According to DFT (r2SCAN), the Cr 2p core level of CrAu4 (I4/m) (reference: chromium, in space group 229) has a binding energy EB (EF = 0) of 572.79 eV, a core-level ΔEb of -1.47 eV, an initial-state CLS of -2.03 eV and a screening contribution to ΔEB of 0.56 eV. According to DFT (r2SCAN), the inner-shell 3d electrons of Se atoms in selenospinel CuRh2Se4 (reference: 2H-NbSe2, in space group 194) has a binding energy EB (EF = 0) of 53.70 eV, a core-level ΔEb of 0.60 eV, an initial-state CLS of 0.84 eV and a screening contribution to ΔEB of -0.24 eV. At the DFT (r2SCAN) level, the inner-shell 3d electrons of Y atoms in Ge3Ir2Y3 (Cmcm, #63) (reference: yttrium, in space group 194) shows a binding energy EB (EF = 0) of 155.95 eV, a core-level ΔEb of 0.15 eV, an initial-state CLS of -0.26 eV and a screening contribution to ΔEB of 0.40 eV.